First-principles data

Crystal	Symmetry	Theory	Result
Sr2Pd3Sb3	Immm, orthorhombic	r2SCAN	cell volume V 800.6 Å³; number of formula units Z 4
KNaTa2O6	P4/mmm, tetragonal	PBEsol	cell volume V 123.8 Å³; number of atoms in the cell 10
Ti3V3MoCo	R3	r2SCAN	cell volume V (hexagonal axes) 343.8 Å³; number of formula units Z 3
MgSc4PtCu2	R-3m, rhombohedral	PBEsol	cell volume V (hexagonal axes) 432.7 Å³; number of formula units Z 3